Simulation summary

crystal	symmetry	functional	result
Gd4AsSe3	R-3m	r2SCAN	cell volume (hexagonal axes) 598.8 Å³; number of atoms in the cell 24
NbTaS	P4/nmm	r²SCAN+rVV10	unit cell volume 101.3 Å³; number of formula units Z 2
ZrSiC2	P3m1	PET-OMat-S (machine-learned potential)	cell volume (8 atoms) 107.8 Å³
AlGa5Sb5As	P3m1	LDA	conventional cell volume (Z = 1) 326.3 Å³; volume per atom 27.19 Å³
WTi3C4	Amm2	TM	volume of the conventional unit cell (16 atoms) 207.7 Å³
AlLi5O4	P2/m	r2SCAN	cell volume 77.68 Å³; number of atoms in the cell 10
Sn2Ge2SSe3	Pm	LDA	unit cell volume 184.8 Å³; number of formula units Z 1
TiHfCSi	R3m	PBE	cell volume (hexagonal axes, 12 atoms) 173.8 Å³
In3AlP2AsSb	P1	r2SCAN	unit cell volume 216.3 Å³; number of formula units Z 1
Rh2O3(II)-type In2O3	-	PBEsol	cell volume V 247.6 Å³; number of formula units Z 4
OsDyB4	Pbam	r2SCAN	cell volume (Z = 4) 244.1 Å³
PtRhW2	P4/mmm	r2SCAN	cell volume (4 atoms) 59.72 Å³; volume per atom 14.93 Å³